DFT results

Formula; Symmetry; Case; Functional; Result
hexagonal La2YMg6(11-20); P6/mmm; terminated by 3 Mg, with La2Y beneath; r2SCAN meta-GGA; out-of-plane displacement of outer magnesium atoms (positive away from the slab centre) -0.01 Å
tetragonal NiScON(110); P4/mmm; NiScON-terminated, with NiScON beneath; r2SCAN meta-GGA; "out-of-plane displacement of outer nickel atoms (positive away from the slab centre) -0.14 Å; out-of-plane displacement of outer oxygen atoms (positive away from the slab centre) -0.09 Å; out-of-plane displacement of outer nitrogen atoms (positive away from the slab centre) -0.03 Å; out-of-plane displacement of outer scandium atoms (positive away from the slab centre) -0.04 Å"
monoclinic Tl2HfSe3(10-1); P2_1/m; Tl-terminated, with Se beneath; r²SCAN+rVV10; out-of-plane displacement of outer thallium atoms (positive away from the slab centre) -0.24 Å
orthorhombic Ba2YInSe5(010); Cmc2_1; Se-terminated, with InSe beneath; r²SCAN+rVV10; out-of-plane displacement of outer selenium atoms (positive away from the slab centre) -0.04 Å
rhombohedral NpO2F2(0001); R-3m; O-terminated, with NpF2 beneath; r²SCAN+rVV10; out-of-plane displacement of outer oxygen atoms (positive away from the slab centre) 0.03 Å
orthoferrite TmFeO3(100); -; terminated by 2 O, with Tm beneath; r²SCAN+U; out-of-plane displacement of outer oxygen atoms (positive away from the slab centre) -0.24 Å
orthorhombic Sc3CoC4(001); Immm; Sc-terminated, with 2 C beneath; r2SCAN meta-GGA; out-of-plane displacement of outer scandium atoms (positive away from the slab centre) -0.08 Å
hexagonal Mn2GeC(0001); P6_3/mmc; terminated by half a plane of Ge, with Mn beneath; r2SCAN meta-GGA; out-of-plane displacement of outer germanium atoms (positive away from the slab centre) 0.01 Å
tetragonal LiErO2(101); I4_1/amd; Li-terminated, with O beneath; r2SCAN meta-GGA; out-of-plane displacement of outer lithium atoms (positive away from the slab centre) -0.32 Å
CoC4N6; Pnnm; (010) surface, ending in N over 2 C; r2SCAN meta-GGA; out-of-plane displacement of outer nitrogen atoms (positive away from the slab centre) -0.42 Å
tetragonal Ag6GeO4(SO4); I4_1/amd; (001)-oriented surface, terminated by half a plane of Ag, with 2 O beneath; r2SCAN meta-GGA; out-of-plane displacement of outer silver atoms (positive away from the slab centre) -0.28 Å
orthorhombic Ti3C2N(010); Immm; Ti3C2N-terminated, with Ti3C2N beneath; r2SCAN meta-GGA; "out-of-plane displacement of outer titanium atoms (positive away from the slab centre) -0.11 Å; out-of-plane displacement of outer carbon atoms (positive away from the slab centre) 0.02 Å; out-of-plane displacement of outer nitrogen atoms (positive away from the slab centre) -0.02 Å"
CaCu2Al5; Immm; (011) surface, ending in half a plane of Ca over Al; r2SCAN meta-GGA; out-of-plane displacement of outer calcium atoms (positive away from the slab centre) -0.29 Å
SrRh2O6; P-31m; (10-10) surface, ending in half a plane of SrO2 over Rh; r2SCAN meta-GGA; "out-of-plane displacement of outer strontium atoms (positive away from the slab centre) -0.48 Å; out-of-plane displacement of outer oxygen atoms (positive away from the slab centre) -0.08 Å"
monoclinic RbCrO3Cl(10-1); P2_1/c; Cl-terminated, with half a plane of O and CrO beneath; r2SCAN meta-GGA; out-of-plane displacement of outer chlorine atoms (positive away from the slab centre) -0.01 Å
orthorhombic Ni5Pt3(110); Cmmm; terminated by half a plane of Ni, with NiPt beneath; r2SCAN meta-GGA; out-of-plane displacement of outer nickel atoms (positive away from the slab centre) -0.19 Å
CuPS3; P42/mnm; (100) surface, ending in 2 S over S; r2SCAN meta-GGA; out-of-plane displacement of outer sulfur atoms (positive away from the slab centre) -0.02 Å
tetragonal BaAl2Se4(100); P4/nbm; terminated by 2 Se, with BaAl2 beneath; r²SCAN+rVV10; out-of-plane displacement of outer selenium atoms (positive away from the slab centre) 0.02 Å
VO2(M1); -; (11-1)-oriented surface, O-terminated, with V2O2 beneath; r2SCAN meta-GGA; out-of-plane displacement of outer oxygen atoms (positive away from the slab centre) 0.12 Å
rhombohedral Ni6ZnAl8(10-10); R-3; Ni6ZnAl8-terminated, with Ni6ZnAl8 beneath; r2SCAN meta-GGA; "out-of-plane displacement of outer nickel atoms (positive away from the slab centre) -0.08 Å; out-of-plane displacement of outer zinc atoms (positive away from the slab centre) 0.06 Å"
monoclinic Ag2PdP2O7(20-1); C2/c; terminated by half a plane of PdO2, with O beneath; r2SCAN meta-GGA; out-of-plane displacement of outer palladium atoms (positive away from the slab centre) -1.08 Å
orthorhombic PrCrB4(010); Pbam; terminated by 2 B, with Pr beneath; r2SCAN meta-GGA; out-of-plane displacement of outer boron atoms (positive away from the slab centre) -0.18 Å
GaAlN2; Pmc21; (110) surface, ending in GaAlN2 over GaAlN2; r2SCAN meta-GGA; "out-of-plane displacement of outer nitrogen atoms (positive away from the slab centre) -0.04 Å; out-of-plane displacement of outer aluminum atoms (positive away from the slab centre) -0.26 Å; out-of-plane displacement of outer gallium atoms (positive away from the slab centre) -0.25 Å"
cubic Sc2O3(201); -; O-terminated, with Sc, ScO2, 2 O and O beneath; r2SCAN meta-GGA; out-of-plane displacement of outer oxygen atoms (positive away from the slab centre) -0.08 Å
triclinic Ba3Ga4O9(100); P-1; O-terminated, with Ba, Ba, O and O beneath; r2SCAN meta-GGA; out-of-plane displacement of outer oxygen atoms (positive away from the slab centre) -0.09 Å
monoclinic La3Au4Al2(20-1); C2/m; La-terminated, with Au beneath; r2SCAN meta-GGA; out-of-plane displacement of outer lanthanum atoms (positive away from the slab centre) -0.40 Å
inverse spinel NiGa2O4(110); P4_122; terminated by half a plane of Ga, with NiGaO4 beneath; r²SCAN+U; out-of-plane displacement of outer gallium atoms (positive away from the slab centre) -0.94 Å
ScPdSi; Pnma; (001) surface, ending in Sc over Si; r2SCAN meta-GGA; out-of-plane displacement of outer scandium atoms (positive away from the slab centre) -0.24 Å
D019 Fe3Ga(10-11); -; terminated by 2 Fe, with FeGa beneath; r2SCAN meta-GGA; out-of-plane displacement of outer iron atoms (positive away from the slab centre) -0.18 Å
ZnGeN2; I-42d; (101) surface, ending in half a plane of N over Zn; r2SCAN meta-GGA; out-of-plane displacement of outer nitrogen atoms (positive away from the slab centre) -0.08 Å
cubic NiAsS(110); P2_13; S-terminated, with Ni2AsS beneath; r2SCAN meta-GGA; out-of-plane displacement of outer sulfur atoms (positive away from the slab centre) 0.04 Å
triclinic Sn2H3CPO3Cl2(001); P-1; Sn-terminated, with Cl beneath; r²SCAN+rVV10; out-of-plane displacement of outer tin atoms (positive away from the slab centre) -0.07 Å